DFT results

| Crystal | Symmetry | Theory | Volumetric thorium density ρ_Th (RPA) [g/cm³] |
|---|---|---|---|
| Th5Si6 | Cmmm | derived from the RPA on the volume (on r²SCAN's orbitals) | 7.60 |